Fe0.25Bi1.75S3 (No. 1), random alloy | HSE06 (remark: The cell didn't keep the structure that is given, since its atoms moved up to 1.2 Å from their sites, so its values are those of a distorted form) | calculated E_gap: 1.6 eV
Co3Mn2Nb (No. 65) | r²SCAN | Bader partial charge averaged over Nb sites: 1.05 e | Bader partial charge averaged over Mn sites: 0.45 e | Bader partial charge averaged over Co sites: -0.65 e
BaInRhZn2 (No. 123) | r²SCAN | resistivity–mean free path product along the worst axis: 35.1 ×10⁻¹⁶ Ω m²
Sc2GaN3 (Pmn21) | r²SCAN | calculated minimum direct energy gap: 0.56 eV
Sr2Co4GaSi3 (P4mm) | r²SCAN | V_zz(Ga): 5.26 ×10²¹ V/m² | (V_xx − V_yy)/V_zz at the Ga site: 0.00 | magnitude of the Ga quadrupole coupling constant: 21.8 MHz | highest NQR transition frequency for Ga: 10.9 MHz
Au2Pd7Ta3 (No. 139) | r²SCAN | interband imaginary permittivity ε″ at 0.5 eV: 24 | interband imaginary permittivity ε″ at 0.75 eV: 19 | interband imaginary permittivity ε″ at 1 eV: 16 | interband imaginary permittivity ε″ at 1.25 eV: 17 | interband imaginary permittivity ε″ at 1.5 eV: 18 | interband imaginary permittivity ε″ at 2 eV: 25
Ba2In2O5 (barium indate) (No. 123), holes | r2SCAN with spin–orbit coupling (remark: The undoped crystal's own electrons and holes change the coefficient by 10 μV/K or more up to 10¹⁸ per cm³ at 600 K and up to 10¹⁹ at 900 K, and the second set's often at heavier doping and lower temperature too. Those values, of which some even have their sign reversed, hang on the gap, and on giving electrons and holes the same relaxation time. r2SCAN usually makes a gap too narrow. HSE06 gives these bands a gap of 1.45 eV) | maximum S²σ/τ at 300 K: 13 ×10¹⁰ W/(m K² s) | maximum S²σ/τ at 600 K: 33 ×10¹⁰ W/(m K² s) | maximum S²σ/τ at 900 K: 62 ×10¹⁰ W/(m K² s)
sinoite (disilicon dinitride oxide), Fe dopant on a Si site (Fe_Si) | r2SCAN with HSE06 band edges | luminescence band width at 300 K for capture of an electron by the defect with charge 0: 0.69 eV
La3AlO6 (Cmc21), interstitial Al | HSE06 | transition level (3+/+) above E_v: 4.22 eV | transition level (3+/+) below E_c: 1.58 eV
C15 ErPt2 | r²SCAN | per-atom electron population of the occupied Er(5d) states: 2.1 | occupied Er 5d band center relative to the Fermi level: -3.22 eV | per-atom electron population of the occupied Pt(5d) states: 8.9 | occupied Pt 5d band center relative to the Fermi level: -3.71 eV
amorphous C-H (7 at.% H, balance C, ρ = 2.408 g/cm³) | r2SCAN+rVV10 (remark: a learned potential made the glass; this method failed its lab check; its conductivities tend to be low) | κ_AF at 100 K: 0.441 W/m·K | κ_AF at 150 K: 0.814 W/m·K | κ_AF at 200 K: 1.19 W/m·K | κ_AF at 250 K: 1.53 W/m·K | κ_AF at 400 K: 2.28 W/m·K | κ_AF at 500 K: 2.59 W/m·K
BaO6SrZr2 (No. 121) | vdW-DF3-opt1 | conduction-band effective mass: 0.74 m_e
Al0.6Si0.4O1.24N0.31/GaN interface | r2SCAN with hybrid band edges (remark: a learned potential made the glass) | hole tunneling barrier: 0.547 eV
MgNi2P (No. 62) | r²SCAN | F_vib(50 K): 43 meV atom⁻¹ | F_vib(100 K): 41 meV atom⁻¹ | F_vib(200 K): 29 meV atom⁻¹ | F_vib(298 K): 7 meV atom⁻¹ | F_vib(600 K): -102 meV atom⁻¹ | F_vib(1000 K): -305 meV atom⁻¹
Ca4In5Y (No. 123) | r²SCAN | unscreened Drude plasma energy: 5.02 eV | lowest bare plasma energy over all polarisations: 4.46 eV | lowest bulk plasmon energy: 11.57 eV | plasmonic quality factor −ε_1/ε_2 at 633 nm: 0.31 | solar-weighted absorptance of an optically thick sample: 36 % | visible light transmittance of a 10 nm film: 26 %
AlGaTe3 (No. 9), +1% (100) biaxial strain | r²SCAN | lowest Γ-point phonon frequency excluding acoustic modes (imaginary reported as negative): 36.75 cm^-1